DFT results

When a 2D sheet of SnMoS₄ (ε_biax = +3.2% in plane) is calculated with PET-MAD-S 1.6 (machine-learned potential), the energy relative to the unstrained cell is 21.14 meV/atom and the mean in-plane stress, positive in tension is 2.711 N/m.
When Ca2AuZn2P3 (space group P63/mmc) is calculated with r2SCAN meta-GGA, the quadrupole coupling size (Zn) is 1.19 MHz and the highest NQR line (Zn) is 0.357 MHz.
When C15H13F (space group Cc) is calculated with r2SCAN+rVV10, the elastic constant (C44) is 4.3 GPa, the elastic constant (C55) is 3.5 GPa, the elastic constant (C66) is 7.0 GPa, the elastic constant (C15) is 1.3 GPa, the elastic constant (C25) is 1.4 GPa and the elastic constant (C35) is -1.2 GPa.
We ran PET-MAD-S 1.6 (machine-learned potential) on CaZrHf₂O₇ (space group C2, monoclinic) (biaxial ε_∥ = +2%, (001) plane) and found that its lowest optical phonon at the zone centre (negative if imaginary) is 53.97 cm⁻¹.
When TiNbZn₄ (space group F4̄3m, cubic) is calculated with GGA-PBEsol, the lowest optical phonon at the zone centre (negative if imaginary) is 91.57 cm⁻¹.
When Sr₃Ti₃O₈ (space group Pmma, orthorhombic) is calculated with r2SCAN meta-GGA, the bulk modulus is 167 GPa.
We ran r2SCAN meta-GGA on Ba₃SrRu₂O₉ (space group C2/c, monoclinic) (temperature: 300 K) and found that its lattice thermal conductivity within one 100 nm grain (a) is 0.82 W/(m K), its lattice thermal conductivity within one 100 nm grain (b) is 0.77 W/(m K) and its lattice thermal conductivity within one 100 nm grain (c) is 0.77 W/(m K).
We ran r2SCAN+U shifted to the HSE06 gap on MnTa₂(P₂O₇)₃ (space group P2₁/c, monoclinic) and found that its refractive index at 589 nm (at 20° from a) is 1.73, its refractive index at 589 nm (along b) is 1.74 and its refractive index at 589 nm (at 42° from c) is 1.77.
When a-S-Te-Sb-Ge (37 at.% Te, 8 at.% Sb and 5 at.% Ge, balance S) is calculated with r2SCAN+rVV10 (remark: a learned potential made the glass; this method failed its lab check; its conductivities tend to be low), the Allen-Feldman thermal conductivity (600 K) is 0.149 W/(m K).
We ran r2SCAN meta-GGA on Hf2PtAl3 (space group R-3m) and found that its states at the Fermi level is 0.35 per eV per atom.
We ran PET-OMat-S (machine-learned potential) on stannite Cu₂CdSnS₄ (-1% axial strain in the [110] direction) and found that its energy relative to the unstrained cell is 0.489 meV/atom and its uniaxial stress, positive in tension is -0.728 GPa.
We ran r2SCAN with HSE06 band edges on the interface between Tl and BAs(110) (remark: this method failed a lab check: a barrier's change between two contacts on one III–V crystal; this method failed a lab check: a barrier's change between two nitrides or other such compounds on Si or Ge) and found that its electron barrier is 1.58 eV and its hole barrier is 0.183 eV.
We ran r2SCAN meta-GGA on MgUB2O7 (space group Pbcm) and found that its mean on site force constant (Mg) is 162 N/m, its mean on site force constant (U) is 740 N/m, its mean on site force constant (B) is 644 N/m and its mean on site force constant (O) is 333 N/m.
When Al₂SiS (space group I4̄2d, tetragonal) is calculated with r2SCAN meta-GGA, the strongest Raman line is 325 cm-1, the strongest Raman line percent of area is 71, the strongest Raman line efficiency is 5100 ×10⁻⁹ per cm per sr, the total Raman efficiency is 7100 ×10⁻⁹ per cm per sr and the mean electronic permittivity is 8.70.
We ran r2SCAN with HSE06 band edges on a vacancy on the magnesium sublattice in SrMgSi (space group Pnma, orthorhombic) (growth conditions giving the lowest defect formation energy) and found that its formation energy with Fermi level at valence band top (charge +2) is 2.14 eV, its formation energy with Fermi level at valence band top (charge 0) is 1.61 eV, its formation energy with Fermi level at valence band top (charge -1) is 1.62 eV and its formation energy with Fermi level at valence band top (charge -2) is 1.65 eV.
We ran r2SCAN meta-GGA on ZnInGa₅ (space group P4/mmm, tetragonal) and found that its permittivity at 633 nm (ε1) is -51 and its permittivity at 633 nm (ε2) is 27.
When ordered Sc₀.₄Ga₀.₄Al₀.₂N (space group R3m, rhombohedral) is calculated with HSE06 hybrid DFT, the computed band gap is 2.55 eV.
When 24R-SiC is calculated with r2SCAN meta-GGA (remark: One structure of this formula that might lie lower, SiC (a second form in space group R3m, with 98 atoms in its primitive cell), went uncalculated, so the energy above the hull may be too low), the energy above hull is 0.0 meV/atom.
When TlEuMo₂O₈ (space group Pbcn, orthorhombic) is calculated with r2SCAN meta-GGA, the electrons per atom (filled shells, Tl 6s) is 1.9, the band centre from the valence band top (filled shells, Tl 6s) is -1.95 eV, the electrons per atom (filled shells, Tl 6p) is 0.4, the band centre from the valence band top (filled shells, Tl 6p) is -2.83 eV, the electrons per atom (filled shells, Eu 5d) is 1.1 and the band centre from the valence band top (filled shells, Eu 5d) is -3.27 eV.
We ran r2SCAN meta-GGA on La₃Ag₂Zn₂ (space group Immm, orthorhombic) and found that its elastic constant (C44) is 25.3 GPa, its elastic constant (C55) is 8.4 GPa and its elastic constant (C66) is 22.9 GPa.
We ran r2SCAN meta-GGA on La2Pd5Zn (space group I4mm) and found that its colour CIELAB (L*) is 74, its colour CIELAB (a*) is 2, its colour CIELAB (b*) is 6 and its colour CIELAB (C*) is 6.
We ran r2SCAN meta-GGA on Tl2PbSnF6 (space group P1) and found that its electron mass within layers is 1.1 m_e, its electron density of states mass is 1.6 m_e, its effective density of conduction states at 300 K is 5.1e+19 per cm³, its distance to the next conduction band is 0.29 eV, its hole mass is 2.3 m_e and its hole mass within layers is 2.9 m_e.
When NaTl₂SrBr₅ (space group Cmc2₁, orthorhombic) is calculated with r2SCAN+rVV10, the computed band gap is 3.59 eV.
When Ag₂CuSbS₄ (space group I4̄2m, tetragonal) is calculated with r2SCAN+SOC (remark: The undoped crystal's own electrons and holes change the coefficient by 10 μV/K or more up to 10¹⁹ per cm³ at 300 K, up to 10²⁰ at 600 K and up to 10²⁰ at 900 K, and the second set's often at heavier doping and lower temperature too. Those values, of which some even have their sign reversed, hang on the gap, and on giving electrons and holes the same relaxation time. r2SCAN usually makes a gap too narrow. HSE06 gives these bands a gap of 0.68 eV), the undoped Seebeck coefficient with scattering by density of states (300 K) is -43 μV/K, the undoped Seebeck coefficient with scattering by density of states (600 K) is -21 μV/K and the undoped Seebeck coefficient with scattering by density of states (900 K) is -10 μV/K.
When the (001) surface of Sc4SeS5 (space group C2/m) (ending in half a plane of S over S and Sc) is calculated with r2SCAN meta-GGA, the surface energy is 0.51 J/m².
We ran DFT-LDA on Na2TlInI4 (space group P2/m) (remark: doubtful: it includes the strain energy of another functional's geometry) and found that its formation energy is -1.09 eV per atom.
We ran r2SCAN+rVV10 on AgZn₂InTe₄ (space group I4̄2m, tetragonal) and found that its hole mass in the heaviest direction is 0.54 mₑ, its holes' distance to the next band at their edge is 0.00 eV, its holes' least distance to the next band, among the states near their edge is 0.00 eV and its distance from the holes' edge to the other spin's is 0.00 eV.
When KLiSn2Cl6 (space group P1) is calculated with r2SCAN+rVV10, the band centre from the valence band top (filled shells, Cl 3p) is -2.31 eV.
When Sr₂CuAuSb₂ (space group P6̄m2, hexagonal) is calculated with r2SCAN+rVV10, the states at the Fermi level per eV per atom of its element (Sr 4d) is 0.037, the states at the Fermi level per eV per atom of its element (Cu 3d) is 0.003, the states at the Fermi level per eV per atom of its element (Au 5d) is 0.004, the states at the Fermi level per eV per atom of its element (Sb 5s) is 0.001 and the states at the Fermi level per eV per atom of its element (Sb 5p) is 0.013.
When K₂PaNp₂Se₆ (space group C2/m, monoclinic) is calculated with r2SCAN+rVV10, the volume is 32.5 Å³ per atom.
When Pt2Te3 (space group R-3m) is calculated with r2SCAN+rVV10, the rms displacement at 298 K (Pt, c) is 0.086 Å, the rms displacement at 298 K (Pt, perpendicular to c) is 0.069 Å, the rms displacement at 298 K (Te, c) is 0.088 Å and the rms displacement at 298 K (Te, perpendicular to c) is 0.078 Å.
We ran SevenNet-l3i5 (machine-learned potential) on ZrSiSe₄ (space group I4₁/a, tetragonal) (remark: without LO-TO splitting) and found that its highest zone-center phonon is 342 cm⁻¹.